LuLiH2F2 (R3m) by optB88-vdW -> cell volume V (hexagonal axes) 217.4 Å³, number of atoms in the cell 18
double perovskite Ba2CoWO6 by SevenNet-l3i5 (machine-learned potential) -> cell volume V (40 atoms) 558.6 Å³, volume per atom 13.97 Å³
Fe6ZnSi (R-3m) by r²SCAN -> cell volume V (hexagonal axes) 279.9 Å³, number of formula units Z 3, volume per atom 11.66 Å³
double perovskite Sr2ScNbO6 (P2_1/c) by r²SCAN -> cell volume V (20 atoms) 262.0 Å³
YCu3Sb3 (P4/nmm) by r2SCAN+rVV10 -> cell volume V (14 atoms) 298.1 Å³
AgScF4 (R-3m) by GGA-PBE -> cell volume V (hexagonal axes, Z = 3) 246.5 Å³
Mg5TiIr6 (Immm) by PET-OMAD-S (machine-learned potential) -> cell volume V 349.2 Å³, number of atoms in the cell 24
La23GdO32Cl8 (P4mm) by r²SCAN -> cell volume V (Z = 1) 1244 Å³
Sr2AlO4 (I4/mmm) by LAK -> cell volume V 183.3 Å³, number of formula units Z 2
Eu3Cu2P2N (R-3m) by r²SCAN -> cell volume V (hexagonal axes, Z = 3) 451.2 Å³
Al7P2As3N2 (R3m) by GGA-PBEsol -> cell volume V (hexagonal axes, Z = 3) 768.8 Å³
Ir5Ni3 (Cmmm) by r²SCAN -> cell volume V (16 atoms) 208.5 Å³
CsTmSiS4 (P2_12_12_1) by HSE -> cell volume V (Z = 4) 754.6 Å³, volume per atom 26.95 Å³
Ga3NP2 (Imm2) by r2SCAN+rVV10 -> cell volume V 201.1 Å³, number of atoms in the cell 12
Ni2Cu3Al3 (P-62m) by EAM (force field) -> cell volume V 111.8 Å³, number of formula units Z 1, volume per atom 13.98 Å³
Mg4Se2I3Br (Cm) by HSE06+D3(BJ) -> cell volume V 517.9 Å³, number of atoms in the cell 20